Calculated properties

compound, symmetry, theory, remark, result
tetragonal Cu2TiY, P4/mmm, PET-OMat-S (machine-learned potential), -, unit-cell volume 70.05 Å³; number of atoms in the cell 4
rhombohedral Cu4AgRu2, R3m, DFT-PBEsol, -, volume of the conventional unit cell (hexagonal axes) 269.8 Å³; number of formula units Z 3
hexagonal Pb2Pd6Sc, P-62m, r²SCAN+rVV10, -, unit cell volume 156.2 Å³; number of atoms in the cell 9
trigonal NbSi5C6, P3m1, DFT-PBEsol, -, unit cell volume 131.2 Å³; number of formula units Z 1; volume per atom 10.93 Å³
orthorhombic Al2InP2As, Imm2, DFT-r2SCAN, -, unit cell volume (12 atoms) 275.1 Å³; volume per atom 22.92 Å³
HfTiN, C2/m, DFT-r2SCAN, -, volume of the conventional unit cell 167.2 Å³; number of formula units Z 4
tetragonal Zn2CdCaTe4, P-4m2, DFT-r2SCAN, -, unit-cell volume (8 atoms) 270.0 Å³; volume per atom 33.75 Å³
tetragonal TiRb2Br4F2, I4/mmm, HSE06+D3, -, unit cell volume (18 atoms) 501.3 Å³
CaGe2Zn2, I4/mmm, PET-MAD-S 1.6 (machine-learned potential), -, unit cell volume 192.9 Å³; number of formula units Z 2
MgZn5Se6, P3m1, DFT-PBEsol, -, unit cell volume (12 atoms) 275.5 Å³; volume per atom 22.96 Å³
Ba2Cu6S5, P-4m2, DFT-r2SCAN, -, cell volume V 272.3 Å³; number of formula units Z 1
monoclinic NbTaCSe2, C2/m, HSE06+D3(BJ), -, unit cell volume 323.8 Å³; number of formula units Z 4; volume per atom 16.19 Å³
alpha-magnesium hydride, -, CHGNet 0.3.0 (machine-learned potential), -, cell volume 61.08 Å³; number of atoms in the cell 6
tetragonal ZnAgAu2, P4/mmm, DFT-r2SCAN, -, volume of the conventional unit cell (Z = 1) 66.02 Å³
tetragonal Pt5Ta, P4/mmm, SevenNet-l3i5 (machine-learned potential), -, unit cell volume 97.23 Å³; number of atoms in the cell 6; volume per atom 16.20 Å³
IrSnTe4, C2/m, DFT-r2SCAN, -, volume of the unit cell (12 atoms) 343.2 Å³
hexagonal Ba10Ge7O3, P-6m2, DFT-r2SCAN, -, unit-cell volume (Z = 1) 615.6 Å³; volume per atom 30.78 Å³
CdHg4Se2Te3, I-4m2, rev-vdW-DF2, -, cell volume 668.4 Å³; number of atoms in the cell 20
hexagonal ZnAl, P-6m2, DFT-PBE, -, unit-cell volume (Z = 1) 32.38 Å³; volume per atom 16.19 Å³
monoclinic V3P4O14, P2_1/c, r²SCAN+U, -, unit-cell volume 496.9 Å³; number of atoms in the cell 42; volume per atom 11.83 Å³
triclinic Al5Mg6CsTe14, P1, r²SCANh, -, volume of the conventional unit cell (26 atoms) 888.7 Å³
tetragonal Au2Ca2SeTeF2, P4mm, DFT-PBEsol, -, unit cell volume (8 atoms) 150.6 Å³
tetragonal Cu2SrO2, I4_1/amd, DFT (LDA), -, unit cell volume (Z = 4) 273.7 Å³; volume per atom 13.69 Å³
Y2Cu2Sn, P2/m, GAM, doubtful: it relaxed to a cell whose proportions differ from the given one's by over 8%, unit cell volume (Z = 1) 109.5 Å³